Simulation summary

## 1T-TiTe2 (space group P-3m1), dilute Al solute
r2SCAN+rVV10 results
remark: it replaces Ti
solution energy at the solubility limit: 0.62 eV
misfit volume ΔV: 5.6 Å³ per solute atom

## monoclinic Ti3Se4 (space group C2/m), dilute Al solute
DFT (r2SCAN) results
remark: it replaces Ti
solution energy at the solubility limit: 0.39 eV
misfit volume ΔV: -0.8 Å³ per solute atom

## tetragonal Gd2BiO2 (space group I4/mmm), dilute Zr solute
DFT (r2SCAN) results
remark: it replaces Gd
solution energy at the solubility limit: -0.08 eV
misfit volume ΔV: -9.1 Å³ per solute atom

## β1-Cu3Al (space group Fm-3m), dilute Sc solute
DFT (r2SCAN) results
remark: it replaces Al
solution energy at the solubility limit: 1.01 eV
misfit volume ΔV: 7.1 Å³ per solute atom

## TbRhZn (space group Pnma), dilute Mn solute
DFT (r2SCAN) results
remark: it replaces Zn; 4f moments left out
solution energy at the solubility limit: -0.01 eV
misfit volume ΔV: 2.4 Å³ per solute atom
impurity magnetic moment: 4.0 Bohr magnetons

## hexagonal Ta2N (space group P-31m), dilute Si solute
DFT (r2SCAN) results
remark: it replaces N
solution energy at the solubility limit: 3.89 eV
misfit volume ΔV: 13.8 Å³ per solute atom

## khatyrkite (CuAl2), dilute In solute
DFT (r2SCAN) results
remark: it replaces Al
solution energy at the solubility limit: 0.66 eV
misfit volume ΔV: 7.8 Å³ per solute atom

## cubic perovskite SrNbO3, dilute Al solute
DFT (r2SCAN) results
remark: it replaces Nb
solution energy at the solubility limit: 0.42 eV
misfit volume ΔV: -10.4 Å³ per solute atom

## orthorhombic ZrPtGe (space group Pnma), dilute Ir solute
DFT (r2SCAN) results
remark: it replaces Pt
solution energy at the solubility limit: 0.05 eV
misfit volume ΔV: -1.1 Å³ per solute atom

## hexagonal Ca5Ir3O12 (space group P-62m), dilute Cu solute
DFT (r2SCAN) results
remark: it replaces Ir
solution energy at the solubility limit: 0.54 eV
misfit volume ΔV: 0.1 Å³ per solute atom
impurity magnetic moment: -0.2 Bohr magnetons

## tetragonal NbP (space group I41md), dilute S solute
DFT (r2SCAN) results
remark: it replaces P
solution energy at the solubility limit: -0.04 eV
misfit volume ΔV: -0.8 Å³ per solute atom

## V3S (space group P42/nbc), dilute In solute
DFT (r2SCAN) results
remark: it replaces S
solution energy at the solubility limit: 1.93 eV
misfit volume ΔV: 13.5 Å³ per solute atom

## tetragonal V3Au2 (space group I4/mmm), dilute As solute
DFT (r2SCAN) results
remark: it replaces V
solution energy at the solubility limit: 1.34 eV
misfit volume ΔV: 4.3 Å³ per solute atom

## hexagonal CaPt2 (space group P63/mmc), dilute Cr solute
DFT (r2SCAN) results
remark: it replaces Pt
solution energy at the solubility limit: 0.15 eV
misfit volume ΔV: 0.0 Å³ per solute atom
impurity magnetic moment: 3.3 Bohr magnetons

## fluorite-type NiSi2, dilute Ca solute
DFT (r2SCAN) results
remark: it replaces Si
solution energy at the solubility limit: 2.64 eV
misfit volume ΔV: 13.4 Å³ per solute atom

## rock-salt VN (space group Fm-3m), dilute Ga solute
DFT (r2SCAN) results
remark: it replaces V
solution energy at the solubility limit: 1.54 eV
misfit volume ΔV: 1.7 Å³ per solute atom